First-principles data

Mn-Co-Sn compound MnCo₂Sn₄ (R3̄m, No. 166); MACE-MPA-0 (machine-learned potential); lowest zone-centre optic mode frequency (negative when imaginary): 59.14 1/cm
Lu₂In₃Ga₃N₈ (lutetium indium gallium nitride) (P3m1, No. 156), in the Sc₂In₃Ga₃N₈ lattice; PET-MAD-S 1.6 (machine-learned potential); lowest zone-centre optic mode frequency (negative when imaginary): 28.71 1/cm
Ag4 Cs1 K1 Rb2 S4 (C2/m, No. 12), (100) in-plane biaxial strain of +2%; DFT-r2SCAN; lowest zone-centre optic mode frequency (negative when imaginary): 46.66 1/cm
Br2 O2 Pb2 Zn1 (C2/m, No. 12); rVV10; lowest zone-centre optic mode frequency (negative when imaginary): 58.30 1/cm
ScBiO3 (Cc), +1.5% biaxial strain in the (001) plane; DFT-PBEsol; lowest zone-centre optic mode frequency (negative when imaginary): 27.68 1/cm
Ag₂InSnSb₂ (silver indium tin antimonide) (R3m, No. 160), uniaxial [0001] strain of -2.25%; DFT-PBEsol; lowest zone-centre optic mode frequency (negative when imaginary): 34.89 1/cm
Al2 Co1 Hf1 Ir2 Ti2 (P4̄m2, No. 115); DFT-PBEsol; lowest zone-centre optic mode frequency (negative when imaginary): 86.63 1/cm
Cu2 Ge1 Mg1 Te4 (I4̄2m, No. 121), (001) in-plane biaxial strain of +1.5%; DFT-r2SCAN; lowest zone-centre optic mode frequency (negative when imaginary): 50.50 1/cm
copper nitride (Cu₃N) (P6₃22, No. 182), in the Ni₃N lattice; DFT-PBEsol; lowest zone-centre optic mode frequency (negative when imaginary): -29.09 1/cm
SrCaPtAu (F-43m); PET-MAD-S 1.6 (machine-learned potential); lowest zone-centre optic mode frequency (negative when imaginary): 53.43 1/cm
ErPdBi (F-43m); DFT-PBEsol; lowest zone-centre optic mode frequency (negative when imaginary): 113.8 1/cm
wurtzite cadmium selenide (P6₃mc, No. 186), +2% (101̄0) biaxial strain, out-of-plane dimension fixed; DFT-r2SCAN; lowest zone-centre optic mode frequency (negative when imaginary): 37.36 1/cm
Bi1 Ga1 In1 P1 (P3m1, No. 156); DFT-PBEsol; lowest zone-centre optic mode frequency (negative when imaginary): 33.42 1/cm
Nb-V-Mn compound Nb₂VMn (Fm3̄m, No. 225); DFT-HSE06 (remark: doubtful: a missing or small moment may come from starting with too little spin, or none); lowest zone-centre optic mode frequency (negative when imaginary): 225.1 1/cm
Ca₃Ga₂O₆ (calcium gallium oxide) (I4/mmm, No. 139), under 9 GPa pressure; r2SCAN+D3(BJ)-ATM; lowest zone-centre optic mode frequency (negative when imaginary): 103.2 1/cm; average electronic part of the relative permittivity: 3.697; polarization-averaged long-wavelength refractive index: 1.923; ne − no: -0.028
TiNiSi₄ (titanium nickel silicide) (R3̄m, No. 166); DFT-r2SCAN; lowest zone-centre optic mode frequency (negative when imaginary): 155.3 1/cm